Formula & Symmetry & Theory & Result \\
\hline
Ga₅AuCa & P4/mmm & r2SCAN & ε2 at 0.5 eV excluding the intraband (Drude) term 84; ε2 at 0.75 eV excluding the intraband (Drude) term 56; ε2 at 1 eV excluding the intraband (Drude) term 39; ε2 at 1.25 eV excluding the intraband (Drude) term 36; ε2 at 1.5 eV excluding the intraband (Drude) term 31; ε2 at 2 eV excluding the intraband (Drude) term 26 \\
Al₉NiBa & P6₃/mmc & r2SCAN & ε2 at 3 eV excluding the intraband (Drude) term 18; ε2 at 5 eV excluding the intraband (Drude) term 4.6 \\
Ti2NbRu & P4/mmm & r2SCAN & ε2 at 3 eV excluding the intraband (Drude) term 22; ε2 at 5 eV excluding the intraband (Drude) term 11 \\
SnLa₄Sb₂Te & I4̄m2 & r2SCAN+rVV10 & ε2 at 0.5 eV excluding the intraband (Drude) term 30; ε2 at 0.75 eV excluding the intraband (Drude) term 17; ε2 at 1 eV excluding the intraband (Drude) term 12; ε2 at 1.25 eV excluding the intraband (Drude) term 11; ε2 at 1.5 eV excluding the intraband (Drude) term 10; ε2 at 2 eV excluding the intraband (Drude) term 9.7 \\
SnAu₄Sr & C2/m & r2SCAN & ε2 at 3 eV excluding the intraband (Drude) term 7.8; ε2 at 5 eV excluding the intraband (Drude) term 4.9 \\
VKS₃ & P2₁/m & r2SCAN+rVV10 & ε2 at 0.5 eV excluding the intraband (Drude) term 6.5; ε2 at 0.75 eV excluding the intraband (Drude) term 6.9; ε2 at 1 eV excluding the intraband (Drude) term 5.9; ε2 at 1.25 eV excluding the intraband (Drude) term 3.0; ε2 at 1.5 eV excluding the intraband (Drude) term 2.5; ε2 at 2 eV excluding the intraband (Drude) term 5.7 \\
GaPdRhTi & I4̄m2 & r2SCAN & ε2 at 3 eV excluding the intraband (Drude) term 24; ε2 at 5 eV excluding the intraband (Drude) term 8.8 \\
ZnAgLa & C2/m & r2SCAN & ε2 at 0.5 eV excluding the intraband (Drude) term 108; ε2 at 0.75 eV excluding the intraband (Drude) term 61; ε2 at 1 eV excluding the intraband (Drude) term 40; ε2 at 1.25 eV excluding the intraband (Drude) term 31; ε2 at 1.5 eV excluding the intraband (Drude) term 23; ε2 at 2 eV excluding the intraband (Drude) term 13 \\
Mo₃V₂ & R3̄m & r2SCAN & ε2 at 0.5 eV excluding the intraband (Drude) term 74; ε2 at 0.75 eV excluding the intraband (Drude) term 62; ε2 at 1 eV excluding the intraband (Drude) term 50; ε2 at 1.25 eV excluding the intraband (Drude) term 40; ε2 at 1.5 eV excluding the intraband (Drude) term 32; ε2 at 2 eV excluding the intraband (Drude) term 29 \\
AgNi₂Sc₆ & Immm & r2SCAN & ε2 at 0.5 eV excluding the intraband (Drude) term 65; ε2 at 0.75 eV excluding the intraband (Drude) term 45; ε2 at 1 eV excluding the intraband (Drude) term 38; ε2 at 1.25 eV excluding the intraband (Drude) term 33; ε2 at 1.5 eV excluding the intraband (Drude) term 27; ε2 at 2 eV excluding the intraband (Drude) term 16 \\
Au₄AgSr₂Si₃ & P4̄m2 & r2SCAN & ε2 at 0.5 eV excluding the intraband (Drude) term 60; ε2 at 0.75 eV excluding the intraband (Drude) term 28; ε2 at 1 eV excluding the intraband (Drude) term 17; ε2 at 1.25 eV excluding the intraband (Drude) term 15; ε2 at 1.5 eV excluding the intraband (Drude) term 15; ε2 at 2 eV excluding the intraband (Drude) term 15 \\
PdLa₂Ge₃ & Imm2 & r2SCAN & ε2 at 3 eV excluding the intraband (Drude) term 15; ε2 at 5 eV excluding the intraband (Drude) term 8.7 \\
Au₉Zr & C2/m & r2SCAN & ε2 at 3 eV excluding the intraband (Drude) term 13; ε2 at 5 eV excluding the intraband (Drude) term 7.0 \\
SnFe₃Ge & R3̄m & r2SCAN & ε2 at 3 eV excluding the intraband (Drude) term 11; ε2 at 5 eV excluding the intraband (Drude) term 10 \\
VHf₅Sb₂ & I4/mcm & r2SCAN & ε2 at 0.5 eV excluding the intraband (Drude) term 31; ε2 at 0.75 eV excluding the intraband (Drude) term 27; ε2 at 1 eV excluding the intraband (Drude) term 32; ε2 at 1.25 eV excluding the intraband (Drude) term 30; ε2 at 1.5 eV excluding the intraband (Drude) term 27; ε2 at 2 eV excluding the intraband (Drude) term 21 \\
Mg5Ag & R32 & r2SCAN & ε2 at 0.5 eV excluding the intraband (Drude) term 49; ε2 at 0.75 eV excluding the intraband (Drude) term 21; ε2 at 1 eV excluding the intraband (Drude) term 36; ε2 at 1.25 eV excluding the intraband (Drude) term 98; ε2 at 1.5 eV excluding the intraband (Drude) term 58; ε2 at 2 eV excluding the intraband (Drude) term 15 \\
Ru₂MgCa₂ & Immm & r2SCAN & ε2 at 3 eV excluding the intraband (Drude) term 15; ε2 at 5 eV excluding the intraband (Drude) term 4.2 \\
Sn5AsSe4 & I4/m & r2SCAN+rVV10 & ε2 at 0.5 eV excluding the intraband (Drude) term 21; ε2 at 0.75 eV excluding the intraband (Drude) term 8.9; ε2 at 1 eV excluding the intraband (Drude) term 10; ε2 at 1.25 eV excluding the intraband (Drude) term 16; ε2 at 1.5 eV excluding the intraband (Drude) term 27; ε2 at 2 eV excluding the intraband (Drude) term 47 \\
PtRhNiZr & Pmmm & r2SCAN & ε2 at 3 eV excluding the intraband (Drude) term 27; ε2 at 5 eV excluding the intraband (Drude) term 8.9 \\
InZn₂Pd₂ & P4/mbm & r2SCAN & ε2 at 0.5 eV excluding the intraband (Drude) term 62; ε2 at 0.75 eV excluding the intraband (Drude) term 19; ε2 at 1 eV excluding the intraband (Drude) term 9.1; ε2 at 1.25 eV excluding the intraband (Drude) term 7.0; ε2 at 1.5 eV excluding the intraband (Drude) term 11; ε2 at 2 eV excluding the intraband (Drude) term 17 \\
CuIr₃ & C2/m & r2SCAN & ε2 at 0.5 eV excluding the intraband (Drude) term 106; ε2 at 0.75 eV excluding the intraband (Drude) term 104; ε2 at 1 eV excluding the intraband (Drude) term 79; ε2 at 1.25 eV excluding the intraband (Drude) term 72; ε2 at 1.5 eV excluding the intraband (Drude) term 64; ε2 at 2 eV excluding the intraband (Drude) term 36 \\
YRh2B & Cmcm & r2SCAN & ε2 at 0.5 eV excluding the intraband (Drude) term 51; ε2 at 0.75 eV excluding the intraband (Drude) term 61; ε2 at 1 eV excluding the intraband (Drude) term 36; ε2 at 1.25 eV excluding the intraband (Drude) term 28; ε2 at 1.5 eV excluding the intraband (Drude) term 26; ε2 at 2 eV excluding the intraband (Drude) term 22 \\
Tb2FeSi2 & C2/m & r2SCAN & ε2 at 3 eV excluding the intraband (Drude) term 12; ε2 at 5 eV excluding the intraband (Drude) term 9.5 \\
ZnCu₂Ca & P6₃/mmc & r2SCAN & ε2 at 3 eV excluding the intraband (Drude) term 3.7; ε2 at 5 eV excluding the intraband (Drude) term 4.6 \\
V₂LiB₆ & P6/mmm & r2SCAN & ε2 at 3 eV excluding the intraband (Drude) term 10; ε2 at 5 eV excluding the intraband (Drude) term 7.8 \\
Ba2Zn4Ge3Bi & P-4m2 & r2SCAN & ε2 at 0.5 eV excluding the intraband (Drude) term 27; ε2 at 0.75 eV excluding the intraband (Drude) term 15; ε2 at 1 eV excluding the intraband (Drude) term 13; ε2 at 1.25 eV excluding the intraband (Drude) term 10; ε2 at 1.5 eV excluding the intraband (Drude) term 12; ε2 at 2 eV excluding the intraband (Drude) term 21 \\
Pd₃La₂ & Cmce & r2SCAN & ε2 at 0.5 eV excluding the intraband (Drude) term 53; ε2 at 0.75 eV excluding the intraband (Drude) term 49; ε2 at 1 eV excluding the intraband (Drude) term 28; ε2 at 1.25 eV excluding the intraband (Drude) term 20; ε2 at 1.5 eV excluding the intraband (Drude) term 20; ε2 at 2 eV excluding the intraband (Drude) term 17 \\
Ti₄CN₂ & Cmcm & r2SCAN & ε2 at 0.5 eV excluding the intraband (Drude) term 76; ε2 at 0.75 eV excluding the intraband (Drude) term 61; ε2 at 1 eV excluding the intraband (Drude) term 48; ε2 at 1.25 eV excluding the intraband (Drude) term 38; ε2 at 1.5 eV excluding the intraband (Drude) term 27; ε2 at 2 eV excluding the intraband (Drude) term 19 \\
Ni₄La₂Sb₃As & P4̄m2 & r2SCAN & ε2 at 0.5 eV excluding the intraband (Drude) term 63; ε2 at 0.75 eV excluding the intraband (Drude) term 44; ε2 at 1 eV excluding the intraband (Drude) term 26; ε2 at 1.25 eV excluding the intraband (Drude) term 19; ε2 at 1.5 eV excluding the intraband (Drude) term 16; ε2 at 2 eV excluding the intraband (Drude) term 17 \\
Cu2Au2Ge & C2/m & r2SCAN & ε2 at 3 eV excluding the intraband (Drude) term 12; ε2 at 5 eV excluding the intraband (Drude) term 6.4 \\
Ga₆InAg₂ & C2/m & r2SCAN & ε2 at 3 eV excluding the intraband (Drude) term 9.1; ε2 at 5 eV excluding the intraband (Drude) term 2.5 \\
Y2NbRu5B2 & P4/mbm & r2SCAN & ε2 at 0.5 eV excluding the intraband (Drude) term 83; ε2 at 0.75 eV excluding the intraband (Drude) term 46; ε2 at 1 eV excluding the intraband (Drude) term 29; ε2 at 1.25 eV excluding the intraband (Drude) term 19; ε2 at 1.5 eV excluding the intraband (Drude) term 16; ε2 at 2 eV excluding the intraband (Drude) term 20 \\